Within MACE-MPA-0 (machine-learned potential), Zr4C3N in R-3m is found to have a conventional cell volume (hexagonal axes, Z = 3) of 310.6 Å³.
Within DFT-PBE, WVSe4 in Cmmm is found to have a cell volume of 255.3 Å³ and a number of formula units Z of 2.